Computed values

At the PBE level, CrO2 in No. 59 shows a unit cell volume of 73.68 Å³ and a number of atoms in the cell of 6.
At the PBEsol level, LiNZn in No. 216 shows a unit cell volume (Z = 4) of 113.9 Å³.
At the r2SCANh level, AgBa23O48TcW7 in No. 216 shows a conventional cell volume of 5466 Å³ and a number of formula units Z of 4.
At the PET-MAD-S 1.6+D3(BJ) (machine-learned potential) level, As2Ga3P in No. 156 shows a cell volume V of 129.4 Å³, a number of formula units Z of 1 and a volume per atom of 21.57 Å³.
At the PET-OMat-S (machine-learned potential) level, Re5Ta4Ti in No. 123 shows a unit-cell volume (Z = 1) of 162.3 Å³.
At the LDA level, L12 Ir3Nb shows a unit cell volume of 57.19 Å³ and a number of atoms in the cell of 4.
According to r2SCAN, InO4Zn2 in No. 2 has a unit cell volume of 732.5 Å³ and a number of atoms in the cell of 56.
According to MACE-MPA-0 (machine-learned potential), InO4Ta in No. 5 has a volume of the conventional unit cell (Z = 8) of 601.1 Å³.
According to r2SCAN+U, Cr2Si2O7 in C2/m has a cell volume of 230.6 Å³ and a number of formula units Z of 2.
At the MACE-MPA-0 (a learned potential that was trained on PBE), at its own relaxed structure and not DFT's level, tetragonal C2La shows a volume of the unit cell (6 atoms) of 103.0 Å³.
At the PBEsol level, Ag2Al2TeSe3 in Pm shows a volume of the unit cell of 206.4 Å³, a number of formula units Z of 1 and a volume per atom of 25.80 Å³.
At the r2SCAN+rVV10 level, Cl3CsKNa in No. 11 shows a unit-cell volume (Z = 2) of 372.2 Å³.
At the r2SCAN level, CoIrSc2 in No. 225 shows a conventional cell volume of 258.7 Å³ and a number of formula units Z of 4.
At the BLYP level, K3In2Br5 in I4/mmm shows a cell volume V of 780.3 Å³ and a number of atoms in the cell of 20.
At the PBE level, Fe2PdRu in No. 123 (remark: not the ground state) shows a volume of the conventional unit cell (4 atoms) of 54.75 Å³.
At the PBEsol level, Bi2Cl9Cs3 in No. 150 shows a unit cell volume (14 atoms) of 472.8 Å³.
At the r2SCAN level, CaHg2O3 in P63/mcm shows a volume of the unit cell (12 atoms) of 202.9 Å³.
At the r2SCAN level, N2SY2Zn in No. 194 shows a unit cell volume of 217.8 Å³ and a number of atoms in the cell of 12.
According to PBEsol, WHfO4 in Cmmm has a volume of the unit cell of 141.9 Å³, a number of formula units Z of 2 and a volume per atom of 11.83 Å³.
According to HSE06, HfTiO in P3m1 has a volume of the unit cell (Z = 1) of 41.05 Å³.
According to r2SCAN+U, K8Ni2Mo3O16 in P-1 has a unit cell volume of 1030 Å³ and a number of formula units Z of 2.
At the PET-OMAD-S (machine-learned potential) level, Au3Ba8Cu3Zn2 in No. 42 shows a unit cell volume (Z = 4) of 2025 Å³ and a volume per atom of 31.64 Å³.
At the PBE+D3(BJ) level, CuAu-type GaInP2 shows a conventional cell volume of 92.81 Å³ and a number of atoms in the cell of 4.
According to r2SCAN, hexagonal GaInO3 has a volume of the conventional unit cell (Z = 2) of 115.0 Å³.